vdW-DF3-opt2 gives orthorhombic Eu3In2P4 (space group Pnnm) an energy of formation of -0.91 eV per atom. r²SCAN+U predicts that monoclinic Pb2CdPuO6 (space group C2/m) has an energy of formation of -1.86 eV per atom.